CaCu3AuAl8 [C2/m]
functional: DFT-PBEsol
unit-cell volume (Z = 2): 406.2 Å³

Hf2Nb2CN2 [Imm2, orthorhombic]
functional: DFT-PBEsol
unit-cell volume (Z = 2): 176.5 Å³

In2C3N6 [R-3c, rhombohedral]
functional: hybrid DFT (HSE06)
unit-cell volume (hexagonal axes, Z = 6): 934.8 Å³

Pd3Au5 [I4/mmm, tetragonal]
functional: DFT-PBE
unit-cell volume (Z = 2): 269.9 Å³

CdMg3STe3 [Pmm2, orthorhombic]
functional: MACE-MPA-0 (machine-learned potential)
unit-cell volume: 256.3 Å³
number of atoms in the cell: 8

InGaN2 [P3m1, trigonal]
functional: DFT-PBEsol
unit-cell volume: 107.2 Å³
number of formula units Z: 2

Rb2VSe3 [C2/m]
functional: r²SCAN+rVV10
unit-cell volume (24 atoms): 791.5 Å³
volume per atom: 32.98 Å³

Bi5Ir3Mo12O48 [R3, rhombohedral]
functional: DFT (r2SCAN)
unit-cell volume (hexagonal axes, Z = 3): 4145 Å³
volume per atom: 20.32 Å³

InI [P6_3/mmc, hexagonal]
functional: DFT-PBEsol
unit-cell volume (Z = 2): 199.0 Å³

NaBe2As2 [P-3m1, trigonal]
functional: r²SCAN+rVV10
unit-cell volume (Z = 1): 85.60 Å³

TaNb10 [C2/m, monoclinic]
functional: PET-OMat-S (machine-learned potential)
unit-cell volume (22 atoms): 402.5 Å³

Cd4N2BrI [R-3m]
functional: DFT (LDA)
unit-cell volume (hexagonal axes, 24 atoms): 452.2 Å³
volume per atom: 18.84 Å³

ZrTi3Si4 [Cmc2_1, orthorhombic]
functional: DFT (r2SCAN)
unit-cell volume (32 atoms): 497.4 Å³

Re2GaGe2 [I4/mmm, tetragonal]
functional: optB86b-vdW
unit-cell volume (Z = 2): 145.6 Å³

GaAl3N3P [P3m1, trigonal]
functional: PET-OMAD-S (machine-learned potential)
unit-cell volume: 101.6 Å³
number of formula units Z: 1

TaMo3 [Cmcm, orthorhombic]
functional: r²SCAN+SOC
unit-cell volume (16 atoms): 258.1 Å³
volume per atom: 16.13 Å³